Simulation summary

Crystal & Symmetry & System & Method & Result \\
\hline
spinel ZnCr$_2$S$_4$ & Fd$\bar{3}$m, cubic & - & OFR2 & spin moment of Cr 2.59 μB \\
scandium palladium germanide (Sc$_3$Pd$_2$Ge$_4$) & C2/m, monoclinic & As substituting for Ge ($\mathrm{As_{Ge}}$) (9-fold site), substitution level 1/12 & PBEsol & substitution energy -0.25 eV \\